Computed values

r2SCAN+U run on RbCr(SO4)2 (space group P-3), at 300 K finished: median phonon group velocity (heat-carrying modes, κ_max direction) = 2.4 km/s
r2SCAN+U run on BaCo3O6 (space group C2/m, monoclinic), absolute temperature 600 K finished: median group speed of heat-carrying modes in the direction of poorest heat conduction = 3.0 km/s, median phonon scattering time for heat-carrying modes in the direction of poorest heat conduction = 9.1 ps